Calculated properties

Compound	Symmetry	measured	Method	Theoretical E_gap [eV]
AcMoBO6	P21, no. 4	-	HSE06	5.32
BiPtSe	P213, no. 198	BiPtSe (pyrite type): band gap = 0 eV (a metal, no gap)	r2SCAN	0.00